r2SCAN+U gives MnTaO4 in C2/m, no. 12 an effective mass of holes in the b direction of 4.1 m₀ and an effective hole mass along a direction 4° from the a axis of 14 m₀.
r²SCAN gives Li2PbMgCl6 in R3, no. 146 a hole effective mass in the ab plane of 3.1 m₀ and a hole effective mass along c of 23 m₀.
r2SCAN+rVV10 predicts that ordered K1.5Na0.5HfSe3 in C2/m, no. 12 has a mh* (∥ a) of 0.49 m₀, an effective mass of holes in the b direction of 0.69 m₀ and an effective mass of holes along c* of 4.5 m₀.
r2SCAN+U+rVV10 predicts that Cs2MoBr2Cl4 in I4/mmm, no. 139 has a hole effective mass in the ab plane of 3.5 m₀ and a hole effective mass along c of 14 m₀.
r²SCAN gives Ba4YNp3O12 in C2/m, no. 12 an effective mass of holes in the b direction of 15 m₀, a hole effective mass at 17° from the normal to the ab plane of 15 m₀ and an effective hole mass along a direction 17° from the a axis of 28 m₀.
r2SCAN+rVV10 gives C13H10N2O4 in P-1, no. 2 a hole eff. mass (16° from [111]) of 3.0 m₀, a hole eff. mass (19° from [11−1]) of 7.2 m₀ and a hole eff. mass (12° from [1−10]) of 23 m₀.
r2SCAN+rVV10 gives C16H16N2O10Zn in P1, no. 1 a hole effective mass at 6° from the b axis of 9.0 m₀ and a hole effective mass at 11° from the normal to the ab plane of 25 m₀.
r2SCAN+U predicts that titanium(III) oxyfluoride in P2/m, no. 10 has an effective mass of holes in the b direction of 4.4 m₀, a hole eff. mass (7° from [101]) of 4.9 m₀ and a hole eff. mass (25° from [10−1]) of 8.9 m₀.
r2SCAN+rVV10 predicts that ordered LaBr0.5Cl2.5 in Pm, no. 6 has a hole eff. mass (3° from [101]) of 1.8 m₀, an effective mass of holes in the b direction of 1.9 m₀ and a hole eff. mass (4° from [10−1]) of 12 m₀.
r²SCAN gives tungsten bronze K2LaTa5O15 a hole effective mass in the ab plane of 12 m₀ and a hole effective mass along c of 1.4 m₀.
r2SCAN+U+rVV10 predicts that K2InTiBr6 in P-1, no. 2 has a hole eff. mass (18° from [101]) of 1.0 m₀, a hole eff. mass (11° from [1−1−1]) of 1.7 m₀ and a hole eff. mass (24° from [11−1]) of 2.4 m₀.
r2SCAN+U predicts that Sr12Ti8O27 in P-1 has an effective hole mass mh parallel to [110] of 0.40 m₀ and a hole eff. mass (9° from [1−10]) of 5.5 m₀.
r2SCAN+U gives MnCrTi(PO4)3 in R3c, no. 161 a hole effective mass in the ab plane of 5.4 m₀ and a hole effective mass along c of 7.7 m₀.
r2SCAN+rVV10 predicts that C20H17NO in P-1, no. 2 has an effective mass of holes at 5° to the c-axis of 5.7 m₀ and a hole effective mass mh* at 13° from the b* axis of 14 m₀.
r2SCAN+rVV10 predicts that CaMg2Br6 in C2/m, no. 12 has a hole eff. mass (18° from [10−1]) of 0.57 m₀, an effective mass of holes in the b direction of 3.9 m₀ and a hole eff. mass (23° from [101]) of 4.2 m₀.
r²SCAN predicts that Ba3Lu4O9 in R3, no. 146 has a hole effective mass in the ab plane of 5.3 m₀ and a hole effective mass along c of 1.6 m₀.